Calculations on Al2TaTi (I4/mmm) with PBE yield a cell volume V (Z = 2) of 131.3 Å³ and a volume per atom of 16.41 Å³.

Calculations on Al2In4NSb5 (Pm) with PBEsol yield a conventional cell volume of 346.0 Å³ and a number of formula units Z of 1.